Calculated properties

TlCuTiTe3 in P21/m was studied in r²SCAN+rVV10, where its formation energy relative to the convex hull equals 0.0 meV/atom, its E_coh equals 3.70 eV atom⁻¹, its calculated density equals 7.16 g cm⁻³ and its formation energy with SOC equals -0.519 eV atom⁻¹.

Within DFT-r2SCAN, LiLaNiSn in F-43m, cubic is found to have a formation energy relative to the convex hull of 74 meV/atom, an E_coh of 3.89 eV atom⁻¹, a calculated density of 6.89 g cm⁻³ and a formation energy with SOC of -0.539 eV atom⁻¹.

KCaRhH6 in F-43m was studied in DFT-r2SCAN, where its formation energy relative to the convex hull equals 0.0 meV/atom, its E_coh equals 3.02 eV atom⁻¹ and its calculated density equals 2.95 g cm⁻³.

Within r²SCAN+U, K3WCl2F6 in P-3m1, trigonal is found to have a formation energy relative to the convex hull of 34 meV/atom and a calculated density of 3.36 g cm⁻³.